Computed values

| Crystal | Symmetry | System | Functional | Remark | Electron work function [eV] |
|---|---|---|---|---|---|
| ScSbSeTe2 | - | Br substituting for Se in a sheet, 1 in 4 | r2SCAN+rVV10 | doubtful | 4.12 |
| YRh2B2C | I4/mmm | (100) slab, 7.5 Å slab | r2SCAN+SOC | - | 4.34 |
| Cu3Cr8SnS16 | R3m | (10-14) slab, outermost layer half a layer of Cr4S8, subsurface 2 Cu, Cr4S8 and CuSn | DFT-r2SCAN | - | 5.61 |
| Sc3Sb2Se | P-3m1 | (01-12) slab | DFT-r2SCAN | - | 3.61 |